Simulation summary

Pd5Cu2Sn (I4/mmm, no. 139); DFT-r2SCAN; absorption cross section per particle volume (C_abs/V) for a small sphere immersed in water, 400 to 700 nm 20 μm²/μm³; absorption cross section per particle volume (C_abs/V) for a small sphere immersed in water, 700 to 1350 nm 4.1 μm²/μm³
Ag3Al5 (Amm2, no. 38); DFT-r2SCAN; absorption cross section per particle volume (C_abs/V) for a small sphere immersed in water, 400 to 700 nm 8.6 μm²/μm³; absorption cross section per particle volume (C_abs/V) for a small sphere immersed in water, 700 to 1350 nm 1.8 μm²/μm³
La5AlTe4 (I4/m, no. 87); r²SCAN+rVV10; absorption cross section per particle volume (C_abs/V) for a small sphere immersed in water, 400 to 700 nm 19 μm²/μm³; absorption cross section per particle volume (C_abs/V) for a small sphere immersed in water, 700 to 1350 nm 12 μm²/μm³
RhPd2Ga3 (P4/mmm); DFT-r2SCAN; absorption cross section per particle volume (C_abs/V) for a small sphere immersed in water, 400 to 700 nm 22 μm²/μm³; absorption cross section per particle volume (C_abs/V) for a small sphere immersed in water, 700 to 1350 nm 5.3 μm²/μm³
TbPdSn (Pnma); DFT-r2SCAN; absorption cross section per particle volume (C_abs/V) for a small sphere immersed in water, 400 to 700 nm 18 μm²/μm³; absorption cross section per particle volume (C_abs/V) for a small sphere immersed in water, 700 to 1350 nm 7.4 μm²/μm³
Sc4Pd2Ga5 (P2/m, no. 10); DFT-r2SCAN; absorption cross section per particle volume (C_abs/V) for a small sphere immersed in water, 400 to 700 nm 18 μm²/μm³; absorption cross section per particle volume (C_abs/V) for a small sphere immersed in water, 700 to 1350 nm 4.5 μm²/μm³
Ti3Ta2B6 (Cmmm, no. 65); DFT-r2SCAN; absorption cross section per particle volume (C_abs/V) for a small sphere immersed in water, 400 to 700 nm 12 μm²/μm³; absorption cross section per particle volume (C_abs/V) for a small sphere immersed in water, 700 to 1350 nm 5.4 μm²/μm³
rock-salt ZrP; DFT-r2SCAN; absorption cross section per particle volume (C_abs/V) for a small sphere immersed in water, 400 to 700 nm 21 μm²/μm³; absorption cross section per particle volume (C_abs/V) for a small sphere immersed in water, 700 to 1350 nm 8.4 μm²/μm³
CaNiAs2 (Cmcm, no. 63); DFT-r2SCAN; absorption cross section per particle volume (C_abs/V) for a small sphere immersed in water, 400 to 700 nm 20 μm²/μm³; absorption cross section per particle volume (C_abs/V) for a small sphere immersed in water, 700 to 1350 nm 7.2 μm²/μm³
Ca2Zn5Al3 (P-4m2, no. 115); DFT-r2SCAN; absorption cross section per particle volume (C_abs/V) for a small sphere immersed in water, 400 to 700 nm 15 μm²/μm³; absorption cross section per particle volume (C_abs/V) for a small sphere immersed in water, 700 to 1350 nm 5.6 μm²/μm³
LaCoRuO6 (P312, no. 149); r²SCAN+U; absorption cross section per particle volume (C_abs/V) for a small sphere immersed in water, 400 to 700 nm 12 μm²/μm³; absorption cross section per particle volume (C_abs/V) for a small sphere immersed in water, 700 to 1350 nm 3.1 μm²/μm³
Pd3Cu3Au2 (Pmmm, no. 47); DFT-r2SCAN; absorption cross section per particle volume (C_abs/V) for a small sphere immersed in water, 400 to 700 nm 21 μm²/μm³; absorption cross section per particle volume (C_abs/V) for a small sphere immersed in water, 700 to 1350 nm 5.0 μm²/μm³
Ta3RuPt2 (Pmma); DFT-r2SCAN; absorption cross section per particle volume (C_abs/V) for a small sphere immersed in water, 400 to 700 nm 12 μm²/μm³; absorption cross section per particle volume (C_abs/V) for a small sphere immersed in water, 700 to 1350 nm 4.0 μm²/μm³
CaAg2TeS4 (Imma); DFT-r2SCAN; absorption cross section per particle volume (C_abs/V) for a small sphere immersed in water, 400 to 700 nm 12 μm²/μm³; absorption cross section per particle volume (C_abs/V) for a small sphere immersed in water, 700 to 1350 nm 3.2 μm²/μm³
YScSe2 (R3m); DFT-r2SCAN; absorption cross section per particle volume (C_abs/V) for a small sphere immersed in water, 400 to 700 nm 34 μm²/μm³; absorption cross section per particle volume (C_abs/V) for a small sphere immersed in water, 700 to 1350 nm 6.4 μm²/μm³
Ca2LaScS4 (P2/m, no. 10); DFT-r2SCAN; absorption cross section per particle volume (C_abs/V) for a small sphere immersed in water, 400 to 700 nm 13 μm²/μm³; absorption cross section per particle volume (C_abs/V) for a small sphere immersed in water, 700 to 1350 nm 31 μm²/μm³
TiRuP (Pnma, no. 62); DFT-r2SCAN; absorption cross section per particle volume (C_abs/V) for a small sphere immersed in water, 400 to 700 nm 11 μm²/μm³; absorption cross section per particle volume (C_abs/V) for a small sphere immersed in water, 700 to 1350 nm 3.2 μm²/μm³
PuNi2Si2 (I4/mmm, no. 139); DFT-r2SCAN; absorption cross section per particle volume (C_abs/V) for a small sphere immersed in water, 400 to 700 nm 19 μm²/μm³; absorption cross section per particle volume (C_abs/V) for a small sphere immersed in water, 700 to 1350 nm 6.7 μm²/μm³
Nb5W4Mn (P4/mmm, no. 123); DFT-r2SCAN; absorption cross section per particle volume (C_abs/V) for a small sphere immersed in water, 400 to 700 nm 12 μm²/μm³; absorption cross section per particle volume (C_abs/V) for a small sphere immersed in water, 700 to 1350 nm 3.8 μm²/μm³
InGa6Al (P4/mmm); DFT-r2SCAN; absorption cross section per particle volume (C_abs/V) for a small sphere immersed in water, 400 to 700 nm 2.1 μm²/μm³; absorption cross section per particle volume (C_abs/V) for a small sphere immersed in water, 700 to 1350 nm 0.72 μm²/μm³
Au4Sn3 (I-43d, no. 220); DFT-r2SCAN; absorption cross section per particle volume (C_abs/V) for a small sphere immersed in water, 400 to 700 nm 8.2 μm²/μm³; absorption cross section per particle volume (C_abs/V) for a small sphere immersed in water, 700 to 1350 nm 1.9 μm²/μm³
Ca4AuIn (C2/c); DFT-r2SCAN; absorption cross section per particle volume (C_abs/V) for a small sphere immersed in water, 400 to 700 nm 50 μm²/μm³; absorption cross section per particle volume (C_abs/V) for a small sphere immersed in water, 700 to 1350 nm 6.4 μm²/μm³
Sc4SnBiN2 (P-6m2, no. 187); DFT-r2SCAN; absorption cross section per particle volume (C_abs/V) for a small sphere immersed in water, 400 to 700 nm 20 μm²/μm³; absorption cross section per particle volume (C_abs/V) for a small sphere immersed in water, 700 to 1350 nm 4.8 μm²/μm³
calcium ferrite-type NaRh2O4; DFT-r2SCAN; absorption cross section per particle volume (C_abs/V) for a small sphere immersed in water, 400 to 700 nm 7.8 μm²/μm³; absorption cross section per particle volume (C_abs/V) for a small sphere immersed in water, 700 to 1350 nm 6.6 μm²/μm³